Simulation summary

With r²SCAN+rVV10, we obtain for Cs3TlSn2Cl12 (P-4m2) a cell volume (18 atoms) of 527.0 Å³.

Calculations on K2ZnO2 (Ibam) with HSE06 yield a unit cell volume (20 atoms) of 338.8 Å³ and a volume per atom of 16.94 Å³.

With LDA, we obtain for MoReS2Se2 (P-6m2) a cell volume of 109.0 Å³ and a number of formula units Z of 1.

With PET-OMAD-S+D3(BJ) (machine-learned potential), we obtain for GaAl2AsSb2 (Imm2) a conventional cell volume of 311.4 Å³ and a number of formula units Z of 2.

With PET-OMat-S (machine-learned potential), we obtain for WMo3N4 (P-6m2) a cell volume V of 81.20 Å³ and a number of formula units Z of 1.

With PBEsol, we obtain for HfMoGe4 (C2/m) a unit-cell volume (12 atoms) of 193.3 Å³.

Calculations on CaHN (Pnma) with vdW-DF-cx yield a unit cell volume of 132.8 Å³ and a number of atoms in the cell of 12.

Calculations on TaNb2W3 (P4/mmm) with PBEsol yield a volume of the unit cell of 98.99 Å³ and a number of atoms in the cell of 6.